| crystal | method | remark | computed optical gap E_opt from Tauc extrapolation [eV] | n(633 nm) |
|---|---|---|---|---|
| melt-quenched amorphous Ta0.61Y0.21Si0.18O2.2 | r2SCAN with HSE06's shift | a learned potential made the glass | 4.974 | 1.920 |